DFT results

With GGA-PBEsol, we obtain for Na2InGaS4 (I-4, no. 82) a hole mass (harmonic mean over directions) of 0.636 m_e, a shear modulus (Hill average) of 10.32 GPa, a Young's modulus (Hill average) of 27.96 GPa, an elastic constant C11 of 68.10 GPa, an elastic constant C12 of 28.96 GPa and an elastic constant C13 of 30.41 GPa.
With r²SCAN+U, we obtain for MgNi(TeO3)2 (C2/c, no. 15) a formation energy of -1.48 eV per atom.
With mBEEF, we obtain for Ca2LaNbO6 (R3, no. 146) (at 4 GPa) a volume of 14.1 Å³ per atom.
Calculations on O vacancy in K3B6O10Br (R3m) (site 3a at 0 0 0.66) with r²SCAN with HSE06 band edges (remark: further charges may be stable) yield a zero phonon line (electron capture at charge +1) of 3.51 eV, a relaxation energy (electron capture at charge +1) of 2.00 eV, a mean phonon energy (electron capture at charge +1) of 94 meV, a lower bound on the Huang Rhys factor (electron capture at charge +1) of 21.2, a classical barrier to nonradiative capture (electron capture at charge +1) of 0.29 eV and an emission peak if radiative (electron capture at charge +1) of 1.51 eV.
Calculations on Sr5Mg4Ga4 (I4/m, no. 87) with r²SCAN yield a resistivity times mean free path along worst axis of 38.6 ×10⁻¹⁶ Ω m² and a spin polarisation of current of -23 %.
Calculations on NiAu (P4/nmm, no. 129) (at 8 GPa) with PET-OMat-S (machine-learned potential) yield a lowest optical phonon at the zone centre (negative if imaginary) of 82.05 cm⁻¹.
With r²SCAN, we obtain for Sc6GeSb2Te3 (C2/m, no. 12) an electrons per atom (filled shells, Te 5p) of 4.7 and a band centre from the Fermi level (filled shells, Te 5p) of -4.09 eV.
Calculations on TaCr3S8 (R-3m, no. 166) (magnetic ordering: UUD) with r²SCAN yield a density of states within about 0.4 eV of the Fermi level of 0.519 states/eV per atom, a spin polarisation near the Fermi level of 18.96 %, a largest spin moment on one atom of 2.520 μB and an energy relative to the parallel start of 86.52 meV per Cr atom.
With r²SCAN with spin–orbit coupling, we obtain for Ba3Sb2S7 (C2/c, no. 15) a r2SCAN gap with the coupling of 2.17 eV.
Calculations on rhombohedral BaCN2 with r²SCAN yield a bulk over shear modulus of 4.38, a longitudinal sound speed of 3.74 km/s, a transverse sound speed of 1.57 km/s, a mean sound speed of 1.77 km/s, a Debye temperature of 194 K and a minimum lattice thermal conductivity of 0.52 W/(m K).
With GGA-PBEsol, we obtain for TaW3Mo4 (Pmmm, no. 47) a lowest optical phonon at the zone centre (negative if imaginary) of 100.2 cm⁻¹, an electron-phonon coupling constant λ of 0.250 and an electrons' mean free path at 300 K of 19.46 nm.
With r²SCAN+rVV10, we obtain for Cs2InAs (Amm2) an electron mass (along a) of 0.52 m_e, an electron mass (along b) of 1.5 m_e and an electron mass (along c) of 2.6 m_e.
With r²SCAN, we obtain for double perovskite Ca3WO6 (+2.4% uniaxial strain parallel to [100]) an onset of strong absorption (10 per μm) of 4.027 eV, a reflectance at 589 nm of 13.94 %, a refractive index at 589 nm of 2.191, an extinction coefficient at 589 nm of 0.000, a refractive index at 193 nm of 1.601 and an extinction coefficient at 193 nm of 0.540.
With r²SCAN, we obtain for Cu2FeInSe4 (I-42m) (at 300 K) a lattice thermal conductivity (a) of 7.3 W/(m K), a lattice thermal conductivity (b) of 7.3 W/(m K) and a lattice thermal conductivity (c) of 6.9 W/(m K).
Calculations on Al2WO6 (P-31m, no. 162) ((0001) plane strained biaxially by -3.6%) with HSE yield a calculated band gap of 4.15 eV.
Calculations on La3Mg2Ga (Cmmm, no. 65) with r²SCAN yield a mean Bader basin volume (La) of 29.7 Å³, a mean Bader basin volume (Mg) of 27.9 Å³ and a mean Bader basin volume (Ga) of 33.8 Å³.